DFT results

Formula  Space group  Theory  Electron mass (at 13° from c) [m_e]  Electron mass (along b) [m_e]  Electron mass (at 13° from the normal to the bc plane) [m_e]
CaMnAl4SiO3(PO4)3(OH)5  No. 12  r2SCAN+U  1.0  1.1  1.1